First-principles data

[PET-MAD-S 1.6 (machine-learned potential)] Zn6Se4TeS in C222: unit cell volume = 553.8 Å³, number of formula units Z = 2
[DFT-r2SCAN] Y8NiZn2 in C2/m: unit cell volume = 585.0 Å³, number of atoms in the cell = 22
[r2SCAN+rVV10] Mg2ZnO3 in P21/m: unit cell volume (12 atoms) = 112.4 Å³
[DFT (LDA)] VMo3 in Fm-3m: unit cell volume = 230.7 Å³, number of formula units Z = 4
[DFT-PBEsol] Mg3Ir2RuIn3 in P-62m: unit cell volume (Z = 1) = 155.3 Å³
[optB88-vdW] PdPb2 in I4/mcm: unit cell volume (12 atoms) = 291.5 Å³, volume per atom = 24.29 Å³
[DFT-r2SCAN] TmScS3 in R32: unit cell volume (hexagonal axes) = 680.1 Å³, number of atoms in the cell = 30
[DFT-PBEsol] K3LaY2Te6 in C2/m: unit cell volume (Z = 2) = 850.8 Å³
[DFT-PBE] zinc blende ZnS in F-43m: unit cell volume (8 atoms) = 161.3 Å³, volume per atom = 20.16 Å³
[r2SCANh] Al2VO5 in C2/c: unit cell volume (Z = 4) = 291.2 Å³
[DFT-r2SCAN] Na3MgAlSnO6 in C2: unit cell volume (24 atoms) = 255.8 Å³
[PET-OMAD-S (machine-learned potential)] CrB-type tantalum monoboride: unit cell volume = 88.92 Å³, number of formula units Z = 4, volume per atom = 11.12 Å³
[DFT-r2SCAN] Ti3Mo4 in I4/mmm: unit cell volume (14 atoms) = 220.6 Å³, volume per atom = 15.76 Å³
[GFN1-xTB (tight binding)] SnSi3Ge4 in P3m1: unit cell volume = 194.0 Å³, number of formula units Z = 1
[N12] BeZnSi2As4 in I-4: unit cell volume (Z = 2) = 314.1 Å³
[rSCAN] rock salt indium nitride in Fm-3m: unit cell volume = 100.9 Å³, number of formula units Z = 4